rVV10 predicts that Pt2Ni2CuRu3 (I4mm) (remark: doubtful: it includes the strain energy of another functional's geometry) has a formation energy referenced to the P4mm phases of PtNiCu2 and PtNiRu2 of 107.1 meV per atom.